According to r²SCAN+rVV10, orthorhombic SrThBr6 (space group Pmma, no. 51) has a √⟨u_a²⟩ of Br at 298 K of 0.121 Å, an rms displacement of Br along the b axis at 298 K of 0.125 Å and an rms displacement of Br along c at 298 K of 0.129 Å.
At the DFT-r2SCAN level, cubic La4AuIn12 (space group Im-3m, no. 229) shows a dNN(Au–In) of 2.82 Å, a nearest-neighbour In–In distance of 3.13 Å and a dNN(La–In) of 3.41 Å.
At the DFT-r2SCAN level, monoclinic Ta3Nb4W2 (space group C2/m, no. 12) shows a bare Drude plasma energy of 6.84 eV, a minimum unscreened plasma energy over polarizations of 6.08 eV, a first (lowest) plasmon energy of 14.24 eV, a localised surface plasmon Q factor (−ε1/ε2) for 633 nm light of 0.04, a fraction of incident sunlight absorbed by an opaque specimen of 33 % and a T_lum (film thickness 10 nm) of 23 %.
According to r²SCAN+rVV10, monoclinic In2Ge2O7(110) deposited on rhombohedral NaErS2(0001) has a work of separation (WoS) of 0.479 J/m^2, a shortest nearest-neighbour distance across the interface of 2.23 Å and an interface dipole Δ of 1.93 eV.
According to SOGGA, Ba6Re2N6O (space group R-3) (+1.6% biaxial strain in the (0001) plane) has a density of states within about 0.4 eV of the Fermi energy of 0.548 states/eV per atom and a maximum local spin moment of 0.000 μB.
At the DFT-r2SCAN level, monoclinic Mg5BeS3Te3 (space group Cm, no. 8) shows an effective mass of electrons of 0.28 m0.
Experimentally, PbZrO3 (Pbam) has a density of 8.3 g/cm³. According to DFT-r2SCAN, tetragonal lead zirconate (space group P4mm, no. 99) has an E_above_hull of 48 meV/atom, a cohesion energy of 6.10 eV atom⁻¹, a calculated density of 7.86 g cm⁻³ and a heat of formation with spin-orbit effects included of -2.632 eV atom⁻¹.
According to r²SCAN+rVV10, cubic ThN(100) deposited on orthorhombic ScAlN2(010) [wurtzite (10-10)] has a shortest nearest-neighbour distance across the interface of 2.26 Å and an interface dipole Δ of 0.58 eV.
At the DFT-HSE06 level, a neutral interstitial B atom in tetragonal Ta4AlSi (space group P4/mcc, no. 124) (cell size N_atoms = 24) shows a density of states within about 0.4 eV of the Fermi energy of 0.421 states/eV per atom.
At the DFT-r2SCAN level, trigonal RbAg3Cd(CN)6 (space group P312, no. 149) shows a dNN(C–N) of 1.16 Å, a dNN(Ag–C) of 2.04 Å, a dNN(Cd–N) of 2.33 Å and a dNN(Rb–N) of 3.02 Å.
According to PET-OMat-S (machine-learned potential), monoclinic Sn6In6P2N (space group C2/m, no. 12) has a ΔEf of 0.10 eV atom⁻¹.
According to DFT-r2SCAN, monoclinic Fe6Ge5 (space group C2/m, no. 12) (T = 300 K) has a heat-carrier mean free path (median) of 12 nm, a thermal-conductivity-weighted median phonon group velocity of 2.6 km s⁻¹ and a median τph (heat carriers) of 4.2 ps.